Computed values

[r²SCAN+rVV10] half-Heusler BiMgLi: net magnetic moment = 0.00 μB/atom
[r2SCAN meta-GGA] monoclinic Bi₂TbNa₃S₆ (#12): formation energy = -1.30 eV/atom